MACE-MPA-0 (machine-learned potential) gives GaAl₂N₃ (space group Imm2) a cell volume of 131.8 Å³, a number of atoms in the cell of 12 and a volume per atom of 10.98 Å³.